cubic strontium fluoride / RPBE / longitudinal speed of sound 4.84 km/s / transverse speed of sound 2.67 km/s / Debye temperature 339 K [experiment: longitudinal speed of sound = 5.249 km/s (fluorite, 298 K, Hill average of single-crystal constants, ultrasonic pulse), transverse speed of sound = 2.84 km/s (fluorite, polycrystal), Debye temperature = 374.7 K (fluorite, 298 K, from elastic constants, Hill average of single-crystal constants, ultrasonic pulse)]
amorphous Nb67Ta33 oxide / r2SCAN+rVV10 (remark: a learned potential made the glass) / longitudinal speed of sound 4.02 km/s / transverse speed of sound 2.21 km/s
Ir (iridium) / AM05 / longitudinal speed of sound 5.64 km/s / transverse speed of sound 3.30 km/s / Debye temperature 451 K [experiment: longitudinal speed of sound = 5380 m/s (fcc, 293 K), transverse speed of sound = 3050 m/s (fcc), Debye temperature = 425 K (fcc, 0 K)]
amorphous Al41B32Si20Zn7 oxide / r2SCAN+rVV10 (remark: a learned potential made the glass) / longitudinal speed of sound 6.33 km/s / transverse speed of sound 3.60 km/s
amorphous Si76B24 oxide / r2SCAN+rVV10 (remark: a learned potential made the glass) / longitudinal speed of sound 5.63 km/s / transverse speed of sound 3.34 km/s